{"formula": "L12 Fe3Pt", "sg": "Pm-3m", "xc": "r2SCAN meta-GGA", "differential Raman cross section per unit volume of the strongest line [×10⁻⁹ per cm per sr]": 0, "summed Raman efficiency ΣS_i (all peaks) [×10⁻⁹ per cm per sr]": 0}
{"formula": "Ti₄C₃N", "sg": "Pm3̄m", "xc": "r2SCAN meta-GGA", "differential Raman cross section per unit volume of the strongest line [×10⁻⁹ per cm per sr]": 0, "summed Raman efficiency ΣS_i (all peaks) [×10⁻⁹ per cm per sr]": 0}